Simulation summary

| Formula | Symmetry | Method | Result |
|---|---|---|---|
| Rb2SeTe3Y2 | P3m1, no. 156 | r2SCAN+rVV10 | mean net atomic charge of Rb from Bader analysis 0.78 e; mean net atomic charge of Y from Bader analysis 1.91 e; mean net atomic charge of Te from Bader analysis -1.32 e; mean net atomic charge of Se from Bader analysis -1.41 e |
| potassium gadolinium ruthenium oxide (KGdRu2O6) | P4/mmm, no. 123 | PBEsol | N(E) within ~0.2 eV of EF 0.660 states/eV per atom; spin polarization P close to the Fermi level 7.30 % |